First-principles data

[GGA-PBEsol] CrMnB8 [C2/m] (remark: another spin order may be lower): total spin moment = 0.51 μB per formula unit
[r²SCAN] NbHfBa₂N₄ [P4mm]: total spin moment = 0.00 μB per formula unit
[r2SCAN+U+rVV10] K3AgMn2Br8 [P-3m1]: total spin moment = 0.00 μB per formula unit
[r²SCAN] MoIr2 [Immm]: total spin moment = 0.00 μB per formula unit
[PBE+U] olivine-type MnCaGeO₄: total spin moment = 0.00 μB per formula unit
[r2SCAN+rVV10] AuBa₂P [Cmcm]: total spin moment = 0.00 μB per formula unit
[r²SCAN] RbH₂I₂ [P4̄m2]: total spin moment = 0.00 μB per formula unit
[r2SCAN+rVV10] Sr₄Se₃S [Pm3̄m]: total spin moment = 0.00 μB per formula unit